Computed values

With SG4, we obtain for Ba4Au in Pm-3m a volume of the conventional unit cell (5 atoms) of 266.1 Å³ and a volume per atom of 53.22 Å³.